Computed values

manganese iron boride MnFeB8 [P2/m, #10] by PET-OMat-S (machine-learned potential) -> unit cell volume (10 atoms) 71.96 Å³, volume per atom 7.196 Å³
magnesium molybdenum selenide Mg3Mo2Se7 [P312, #149] by HSE06+D3 -> volume of the unit cell 536.4 Å³, number of formula units Z 2
Ta6AuAg intermetallic [Pm-3, #200] by SevenNet-l3i5 (machine-learned potential) -> cell volume 145.2 Å³, number of formula units Z 1
AuPd2Zn intermetallic [I4/mmm, #139] by PET-OMAD-S (machine-learned potential) -> unit cell volume (8 atoms) 118.7 Å³
Ca4Ba3H12Cl2 [P-6, #174] by r2SCAN -> cell volume 333.1 Å³, number of formula units Z 1
Cu2TbNdO2Te2 [P4mm, #99] by r2SCAN -> volume of the unit cell (8 atoms) 154.2 Å³
Li2GeTeO6 [R3] by PBE -> unit cell volume (hexagonal axes, 30 atoms) 293.7 Å³
RuW7S16 [Amm2] by HSE06+D3 -> unit-cell volume (Z = 2) 807.4 Å³
rock-salt ScN [Fm-3m] by WC -> cell volume V 89.53 Å³, number of atoms in the cell 8, volume per atom 11.19 Å³
Mn5Ga3 intermetallic [P4/mmm, #123] by r2SCAN -> cell volume V 112.2 Å³, number of formula units Z 1
Zr2Al [I4/mcm] by PBEsol -> volume of the unit cell 244.9 Å³, number of atoms in the cell 12
AsB3O6 [C2] by PBEsol -> unit-cell volume 218.7 Å³, number of atoms in the cell 20, volume per atom 10.93 Å³
lead cadmium sulfide PbCd2S3 [P1, #1] by RPBE (remark: doubtful: the cells may differ in a second way, such as a distortion that only some of them made, so their differences needn't come from the stated change) -> unit-cell volume (Z = 1) 164.7 Å³
magnesium titanium carbide Mg2TiC2 [P-3m1, #164] by r2SCAN -> conventional cell volume 67.70 Å³, number of formula units Z 1
AgCuO2 [P21/c] by r2SCAN -> volume of the conventional unit cell 92.55 Å³, number of formula units Z 2
titanium molybdenum nitride Ti3MoN4 [P-6m2, #187] by SOGGA11 -> cell volume V (8 atoms) 78.01 Å³